DFT results

We ran r2SCAN+rVV10 on Ba3Si2P4 (C2/c) and found that its electron density of states mass is 0.58 m_e, its effective density of conduction states at 300 K is 1.1e+19 per cm³, its distance to the next conduction band is 0.91 eV, its hole mass is 1.4 m_e, its hole density of states mass is 2.1 m_e and its effective density of valence states at 300 K is 7.7e+19 per cm³. We ran r2SCAN+U on PaCr<sub>2</sub>BaO<sub>8</sub> (P-1) and found that its electron density of states mass is 14 m_e, its effective density of conduction states at 300 K is 1.3e+21 per cm³, its distance to the next conduction band of its spin is 0.00 eV, its distance to the conduction bottom of the other spin is 0.74 eV, its hole mass is 5.1 m_e and its hole density of states mass is 4.7 m_e. We ran DFT (r2SCAN) on Ag2FeGeS4 (I-42m) and found that its electron density of states mass is 4.4 m_e, its effective density of conduction states at 300 K is 2.3e+20 per cm³, its distance to the next conduction band of its spin is 0.16 eV, its hole mass is 4.1 m_e, its hole density of states mass is 7.2 m_e and its effective density of valence states at 300 K is 4.9e+20 per cm³. When CoGd<sub>6</sub>Cl<sub>10</sub> (P-1) is calculated with r2SCAN+rVV10, the electron density of states mass is 13 m_e, the effective density of conduction states at 300 K is 1.2e+21 per cm³, the distance to the next conduction band of its spin is 0.25 eV, the hole mass is 9.0 m_e, the hole density of states mass is 4.8 m_e and the effective density of valence states at 300 K is 2.6e+20 per cm³. When MoHg<sub>2</sub>TlF<sub>6</sub> (Immm) is calculated with r2SCAN+U, the electron density of states mass is 7.7 m_e, the effective density of conduction states at 300 K is 5.3e+20 per cm³, the distance to the next conduction band of its spin is 0.02 eV, the distance to the conduction bottom of the other spin is 0.58 eV, the hole mass is 2.8 m_e and the hole density of states mass is 2.6 m_e. When YbNaF<sub>4</sub> (P1) is calculated with DFT (r2SCAN), the electron density of states mass is 35 m_e, the effective density of conduction states at 300 K is 5.3e+21 per cm³, the distance to the next conduction band of its spin is 0.01 eV, the hole density of states mass is 33 m_e, the effective density of valence states at 300 K is 4.8e+21 per cm³ and the distance to the next valence band of its spin is 0.01 eV. When C<sub>9</sub>H<sub>11</sub>FN<sub>6</sub>O<sub>2</sub> (P-1) is calculated with r2SCAN+rVV10, the electron density of states mass is 4.3 m_e, the effective density of conduction states at 300 K is 2.3e+20 per cm³, the distance to the next conduction band is 0.00 eV, the hole mass is 14 m_e, the hole density of states mass is 9.5 m_e and the effective density of valence states at 300 K is 7.3e+20 per cm³. When Zn<sub>2</sub>VO<sub>7</sub>P (Cm) is calculated with DFT (r2SCAN), the electron density of states mass is 7.0 m_e, the effective density of conduction states at 300 K is 4.7e+20 per cm³, the distance to the next conduction band is 0.22 eV, the hole mass is 1.8 m_e, the hole density of states mass is 2.2 m_e and the effective density of valence states at 300 K is 8.3e+19 per cm³.